r2SCAN with HSE06 band edges gives F incorporated on the S sublattice (FS) in TlAlGeS3 [P2_1/m] (site 2e at 0.59 0.25 0.91) a transition level ε(1+/0) measured from the VBM of 0.97 eV and a transition level ε(1+/0) measured down from the CBM of 0.14 eV.